Simulation summary

formula & symmetry & system & functional & remark & result \\
\hline
Mg5GaSn & P4/mmm & - & r2SCAN meta-GGA & - & N_4s(EF) of Ga in states/(eV·Ga atom) 0.055; N_4p(EF) of Ga in states/(eV·Ga atom) 0.14; N_5s(EF) of Sn in states/(eV·Sn atom) 0.031; N_5p(EF) of Sn in states/(eV·Sn atom) 0.17 \\
Nb3SBrCl6 & P3m1 & - & r²SCAN+rVV10 & - & mean Nb Bader volume 13.0 Å3; mean S Bader volume 24.7 Å3; mean Br Bader volume 29.2 Å3; mean Cl Bader volume 25.9 Å3 \\
Ca2Ir3O8 & R-3m & neutral Ca interstitial, 26-atom cell, from the pure elements & OFR2 & doubtful: it includes the strain energy of another functional's geometry & defect formation energy -2.67 eV \\
I4/mcm Cr5B3(101) on top of Pm-3m NiAl(110) & - & - & r²SCAN+rVV10 & - & W_sep 4.11 J/m2; minimum interfacial distance 1.99 Å; Φ(Cr5B3) − Φ(NiAl) -0.0925 eV \\
Y7Fe4C9 & C2/m & - & r2SCAN meta-GGA & - & mean Y Bader volume 15.4 Å3; mean Fe Bader volume 15.8 Å3; mean C Bader volume 14.1 Å3 \\
ScCrO4 & C222_1 & - & r²SCAN+U & - & a-axis hole effective mass 3.3 m₀; m*h,∥c 5.3 m₀; b-axis hole effective mass 6.9 m₀ \\
KC3O4N3 & C2/m & - & r²SCAN shifted to the HSE06 gap & - & theoretical energy difference ΔE (absorption onset minus band gap) 0.30 eV; photon energy hν at the 10 per micron onset of direct absorption 1.97 eV; maximum theoretical PV efficiency for a 0.5-micrometer-thick absorber (direct absorption only) 20.0 % \\
Ba2CrVSO5 & I4mm & - & DFT (PBEsol) & not the ground state & net magnetic moment μ 0.30 μ_B/atom \\
Pd5InGe & P4/mmm & - & DFT (PBEsol) & - & cell volume per atom 15.8 Å³ per atom \\
ThN2 & C2/m & - & r2SCAN meta-GGA & - & formation energy from the elements -1.39 eV/atom \\
Li2CdGeS4 & Pmn21 & - & r2SCAN meta-GGA & - & formation energy from the elements -1.00 eV/atom \\
gamma-MoC & P-6m2 & hole carriers & r²SCAN + spin-orbit coupling & The undoped crystal's own electrons and holes change the coefficient by 10 μV/K or more up to 10²¹ per cm³ at 300 K, up to 10²¹ at 600 K and up to 10²¹ at 900 K, and the second set's often at heavier doping and lower temperature too. Those values hang on the overlap, and on giving electrons and holes the same relaxation time. r2SCAN can close a real gap. HSE06 gives these bands no gap & S (600 K, doping 1e+18 cm⁻³) 11 μV K⁻¹; S (600 K, doping 1e+19 cm⁻³) 11 μV K⁻¹; S (600 K, doping 1e+20 cm⁻³) 11 μV K⁻¹; S (600 K, doping 1e+21 cm⁻³) 12 μV K⁻¹ \\
MoCr2Pt9 & P4/mmm & - & r2SCAN meta-GGA & - & quadrupole asymmetry parameter for molybdenum 0.00; electric field gradient Vzz at Cr -0.63 ×10²¹ V/m²; quadrupole asymmetry parameter for chromium 0.00 \\
KInO & C2/m & - & r²SCAN+rVV10 shifted to the HSE06 gap & - & n(589 nm) nearly ⊥ bc 2.52; principal refractive index at 589 nm (axis inclined 8° to c) 2.98; refractive index along the b axis at 589 nm 3.40 \\
Pt2Al & I4/mmm & - & HSE06 hybrid DFT & - & cell volume per atom 14.5 Å³ per atom \\
Pt7Pd & Fm-3m & P = 6 GPa & revTPSS & - & DOS near EF (about ±0.2 eV) 1.815 states/eV per atom \\
YSbO4 & C2/c & - & r2SCAN meta-GGA & - & electric field gradient Vzz at Y -7.75 ×10²¹ V/m²; quadrupole asymmetry parameter for yttrium 0.06; electric field gradient Vzz at Sb -8.90 ×10²¹ V/m²; quadrupole asymmetry parameter for antimony 0.60; magnitude of the Sb quadrupole coupling constant 117 MHz; highest Sb NQR frequency 33.0 MHz \\
Y2RuPtZn & Imm2 & - & HSEsol & - & DOS near EF (about ±0.2 eV) 0.413 states/eV per atom \\
Na3Ba3P2Sb & P-62m & - & r²SCAN+D4 & doubtful & ε(0) 19.4 \\
NiPd11Tl4H3 & P4mm & - & r2SCAN meta-GGA & - & elastic shear modulus 43 GPa; Young's modulus 118 GPa \\
Y3AlO6 & Cmc2_1 & Mg_Al center, at the chemical potential limit most favorable to the defect & r²SCAN with HSE06 band edges & further charges may be stable & formation energy at the VBM for charge state 0 1.73 eV; formation energy at the VBM for charge state -1 2.83 eV \\
ScPdCoIn & F-43m & - & PBEsol+DMFT & - & long-time d-shell moment in the paramagnet (maximum over sites) 0.894 μ_B; largest equal-time local magnetic moment of any d shell 1.591 μ_B; mass enhancement m*/m 2.556 \\
CaHf4Se8 & R-3m & - & r²SCAN+rVV10 & - & theoretical fundamental gap including spin–orbit effects 0.00 eV \\
BaCl2·2H2O & P2_1/c & - & r2SCAN meta-GGA & - & density of states effective mass for electrons 0.42 m₀; 300 K effective density of conduction-band states NC 6.7e+18 per cm³; spacing of the two lowest CBs 0.89 eV; hole effective mass 5.9 m₀; effective hole mass for density of states calculations 5.5 m₀; valence-band effective DOS at room temperature 3.3e+20 per cm³ \\